DFT results

formula & space group & system & theory & result \\
\hline
InAgZnCa & F$\bar{4}$3m & - & PET-OMAD-S (machine-learned potential) & minimum optical phonon frequency ω$_{min}$ at the Γ point (imaginary modes negative) 90.25 cm^-1 \\
HfSrO$_3$ & Cmcm & (001) plane strained biaxially by +1.5% & DFT (PBEsol) & minimum optical phonon frequency ω$_{min}$ at the Γ point (imaginary modes negative) 46.00 cm^-1; mean high-frequency relative permittivity 4.412; isotropically averaged refractive index n(λ → ∞) 2.101 \\
CuPt$_2$W & P4/mmm & - & DFT (PBEsol) & minimum optical phonon frequency ω$_{min}$ at the Γ point (imaginary modes negative) 101.3 cm^-1 \\
MgSe$_2$ & R$\bar{3}$m & (0001) plane strained biaxially by +1.2% & hybrid DFT (HSE06) & minimum optical phonon frequency ω$_{min}$ at the Γ point (imaginary modes negative) 96.37 cm^-1 \\
A15 IrV$_3$ & - & (111) plane strained biaxially by +1.2% & DFT (r2SCAN) & minimum optical phonon frequency ω$_{min}$ at the Γ point (imaginary modes negative) 135.5 cm^-1 \\
NiHg & Pm$\bar{3}$m & (001) plane strained biaxially by -2.25% & DFT (r2SCAN) & minimum optical phonon frequency ω$_{min}$ at the Γ point (imaginary modes negative) 169.7 cm^-1 \\
CdI2-type VI$_2$ & - & uniaxial [1$\bar{1}$00] strain of +3%, laterally clamped & HSE06+D3 & minimum optical phonon frequency ω$_{min}$ at the Γ point (imaginary modes negative) 84.69 cm^-1 \\
HfBa$_2$S$_2$Se$_2$ & I4/mmm & (001) plane strained biaxially by +1.2% & rVV10+SOC & minimum optical phonon frequency ω$_{min}$ at the Γ point (imaginary modes negative) 56.45 cm^-1 \\
Ga$_2$Al$_3$InN$_6$ & Cm & (001) plane strained biaxially by +1.5% & DFT (PBEsol) & minimum optical phonon frequency ω$_{min}$ at the Γ point (imaginary modes negative) 138.5 cm^-1; mean high-frequency relative permittivity 5.548; isotropically averaged refractive index n(λ → ∞) 2.355 \\
GaSF & R3m & - & r2SCAN+D3(BJ) & minimum optical phonon frequency ω$_{min}$ at the Γ point (imaginary modes negative) 105.3 cm^-1 \\
TiS & P63/mmc & +3% shear strain between [11-20] and [1-100] & DFT (LDA) & minimum optical phonon frequency ω$_{min}$ at the Γ point (imaginary modes negative) 259.1 cm^-1 \\
PtBaTl$_2$O$_4$ & I$\bar{4}$m2 & - & DFT (PBEsol) & minimum optical phonon frequency ω$_{min}$ at the Γ point (imaginary modes negative) -114.4 cm^-1 \\